Cu2Zn3O5 [Imm2]
functional: AM05
net magnetic moment: 0.00 μB/formula unit

NbAgO3 [Pbcm, #57]
functional: HSE06 hybrid DFT
magnetic moment: 0.00 μB/formula unit

Ti9Ge2N8 [P-3m1, #164]
functional: r2SCAN meta-GGA
total magnetic moment: 0.00 μB per formula unit

CdAg2SiSe4 [I-42m, #121]
functional: r²SCAN+rVV10
total magnetic moment: 0.00 μB per formula unit

UInAgTe3 [Cmcm, #63]
functional: r²SCAN+rVV10
magnetic moment per formula unit: 0.00 μB

ReTiW2S8 [P3m1, #156]
functional: PBE+D3(BJ)
total spin moment: 0.36 μB per formula unit

Bi2Sr6O9 [P2, #3]
functional: r2SCAN meta-GGA
total magnetic moment: 0.00 μB/formula unit

Ga2SnTe [I-42d]
functional: r²SCAN+rVV10
total magnetic moment per formula unit: 0.00 μB

cubic RuSrO3
functional: DFT (PBE)
total magnetic moment per formula unit: 1.82 μ_B

NiPt2CoW2 [P4mm, #99]
functional: DFT (PBEsol)
remark: another spin order may be lower
magnetic moment per formula unit: 2.02 μB

PdGdP [P6_3/mmc, #194]
functional: r2SCAN meta-GGA
magnetic moment per formula unit: 7.09 μB

HfZr2N [Cmc21]
functional: r2SCAN meta-GGA
magnetic moment per formula unit: 0.00 μB

CsCeNiS3 [Cmcm]
functional: r²SCAN+rVV10
total magnetic moment: 0.00 μB/formula unit

FeSbO4 [P-42_1m, #113]
functional: r²SCAN+U
total spin moment per formula unit: 0.00 μB

C15 Bi2K
functional: r2SCAN meta-GGA
total spin moment per formula unit: 0.00 μB

Li2Te [P4/nmm, #129]
functional: HSE06 hybrid DFT
total magnetic moment per formula unit: 0.00 μ_B